Crystal	Symmetry	Method	Result
GaIn3P2As2	R3m, no. 160	SevenNet-l3i5 (machine-learned potential)	volume of the conventional unit cell (hexagonal axes) 1276 Å³; number of formula units Z 6; volume per atom 26.58 Å³
InScN2	P-6m2	SevenNet-l3i5 (machine-learned potential)	volume of the conventional unit cell 57.32 Å³; number of formula units Z 1
LuY3O6	Cm, no. 8	r2SCAN	volume of the conventional unit cell 266.3 Å³; number of formula units Z 2
InLaNa2Cl6	R3, no. 146	r2SCAN+rVV10	volume of the conventional unit cell (hexagonal axes, 30 atoms) 854.1 Å³
PbSnTl2S3	Cm, no. 8	PBEsol	volume of the conventional unit cell (14 atoms) 370.2 Å³; volume per atom 26.44 Å³
BaTl2Cl4	P4/mmm, no. 123	r2SCAN+rVV10	volume of the conventional unit cell 206.6 Å³; number of formula units Z 1; volume per atom 29.51 Å³
NbTi3C4	R-3m, no. 166	r2SCAN	volume of the conventional unit cell (hexagonal axes) 250.3 Å³; number of formula units Z 3
In3Zr2Hf3	Immm, no. 71	PBEsol	volume of the conventional unit cell 340.1 Å³; number of atoms in the cell 16; volume per atom 21.26 Å³
PbGeO4	I41/a	r2SCAN+rVV10	volume of the conventional unit cell (24 atoms) 268.1 Å³
GeSnO4	F-43m	revPBE	volume of the conventional unit cell 634.3 Å³; number of formula units Z 4
CuCs2F6	I4/mmm, no. 139	r2SCAN	volume of the conventional unit cell 356.0 Å³; number of atoms in the cell 18
Ti3ZrSi3Ge	Pm, no. 6	PET-OMat-S (machine-learned potential)	volume of the conventional unit cell 128.1 Å³; number of formula units Z 1